DFT results

At the HISS level, orthorhombic YNi<sub>4</sub>Si (Cmmm) shows a lowest optical phonon frequency at Γ (imaginary shown as negative) of 102.8 cm-1. According to DFT-r2SCAN, monoclinic Ru(TeO<sub>3</sub>)<sub>2</sub> (P2<sub>1</sub>/c) has a distance between the nearest tellurium and oxygen atoms of 1.89 Å and a distance between the nearest ruthenium and oxygen atoms of 1.96 Å. According to DFT-r2SCAN, hexagonal TiSnSe<sub>2</sub> (P-6m2) has a density of states at the Fermi level with spin-orbit coupling of 0.41 per eV per atom. According to r2SCAN with HSE06's shift, amorphous As29Ge28Se43 (remark: a learned potential made the glass) has a refractive index at 1550 nm of 3.090. At the DFT-r2SCAN level, orthorhombic HfCoSi<sub>2</sub> (Immm) shows a λ at the reflectance dip of 690 nm and a reflectance at the local minimum of the reflection spectrum of 43 %. According to r2SCAN+rVV10, Fr2RbYCl6 (Fm-3m) has a distance between the nearest yttrium and chlorine atoms of 2.62 Å, a distance between the nearest rubidium and chlorine atoms of 3.05 Å and a distance between the nearest francium and chlorine atoms of 4.01 Å. According to G0W0@r2SCAN, Pb2CdGeTe4 (R-3m) (start: r²SCAN, carriers: holes) has a m<sub>h</sub>* (G0W0, lightest direction) of 0.28 m0, a G0W0 hole effective mass along the heaviest direction of 0.85 m0, an assured valence-band density of states effective mass in the G0W0 approximation of 0.49 m0, a G₀W₀ valence-band complexity factor of 1.6 and an assured hole complexity factor (G0W0) of 1.6. According to DFT-HSE06, Mg2NiF6 (P42/mnm) has a max. abs. magnetic moment per Ni atom (within atomic spheres) of 1.77 Bohr magnetons.